Within DFT (PBE), cubic La2MnCoO6 (remark: doubtful) is found to have a magnetic moment of 5.99 μB/formula unit. LiSc2Ru intermetallic (Fm-3m) was studied in DFT (r2SCAN), where its magnetic moment equals 0.00 μB/formula unit. lutetium scandium iron oxide (LuScFe4O8) (C2/m) was studied in DFT (PBE) (remark: not the ground state), where its magnetic moment equals 18.06 μB/formula unit. Ca4MnCoTa2O12 (P-1) was studied in hybrid DFT (HSE06) (remark: another spin order may be lower), where its magnetic moment equals 6.0 μB/formula unit. Ca2Zn3Al intermetallic (R-3m) was studied in DFT (PBE), where its magnetic moment equals 0.00 μB/formula unit. tin selenide (Sn3Se4) (C2/m) was studied in r2SCAN+rVV10, where its magnetic moment equals 0.00 μB/formula unit. Within rev-vdW-DF2, molybdenum rhenium selenide (MoReSe4) (P-6m2) is found to have a magnetic moment of 0.34 μB/formula unit. niobium vanadium sulfide (NbVS4) (Cmm2) was studied in r2SCAN+rVV10, where its magnetic moment equals 0.00 μB/formula unit. LiLuMgAg intermetallic (F-43m) was studied in DFT (r2SCAN), where its magnetic moment equals 0.00 μB/formula unit. Within r2SCAN+rVV10, C10H14Cl2CoN2O2 (P-1) is found to have a magnetic moment of 0.00 μB/formula unit. barium scandium chloride (Ba2ScCl7) (P21) was studied in r2SCAN+rVV10, where its magnetic moment equals 0.00 μB/formula unit. Within DFT (r2SCAN), KCuCr2Se4 (C2) (remark: the magnetic order is undecided) is found to have a magnetic moment of 6.0 μB/formula unit. BaMg2(PO4)2 (P-3) was studied in DFT (r2SCAN), where its magnetic moment equals 0.00 μB/formula unit. Within DFT (PBE), Mn2TiSnO6 (R3) is found to have a magnetic moment of 0.00 μB/formula unit. Within DFT (r2SCAN), Mn3Co4Pd intermetallic (Amm2) is found to have a magnetic moment of 18.60 μB/formula unit. Ti2Au3 intermetallic (Cmcm) was studied in hybrid DFT (HSE06) (remark: another spin order may be lower), where its magnetic moment equals 2.02 μB/formula unit.